Simulation summary

LDA gives Bi8Se3S (P3m1) a conventional cell volume of 354.9 Å³, a number of formula units Z of 1 and a volume per atom of 29.57 Å³.
r²SCAN gives Cr7Mn (No. 166) a conventional cell volume (hexagonal axes) of 633.6 Å³ and a number of formula units Z of 6.